Task: estimate the DFT (r2SCAN) result for L10 NiCu.
Answer: least plasma energy over polarisations 6.13 eV, ratio of the second-greatest to the greatest of the three principal plasma energies 1, share of sunlight that a flat surface absorbs 32 %, transmittance of daylight through a film 10 nm thick 26 %, plasmonic quality −ε1/ε2 at 633 nm 0.41 and reflectance at 633 nm 61 %

Task: estimate the a hydrogen-like model (on r2SCAN's band mass) result for Ga on Ru's site in Ru2SeS3 (P21) (remark: a hydrogen-like estimate).
Answer: defect's donor level, below the conduction-band bottom 0.01 eV and defect's deepest level, from the nearer band edge 0.01 eV

Q: What does r2SCAN+rVV10 and r2SCAN give for Ca3AsCl3 (Pm-3m, no. 221)?
A: The electron Frohlich coupling is 1.99, the electron polaron binding is 69 meV, the electron polaron mass is 0.80 m_e, the hole Frohlich coupling is 1.93, the hole polaron binding is 67 meV and the hole polaron mass is 0.77 m_e.

Q: What does r2SCAN+D3(BJ) give for ErSeI (Pmmn) (+1% biaxial strain in the (001) plane) (remark: not the ground state)?
A: The net moment is 1.00 μB/atom.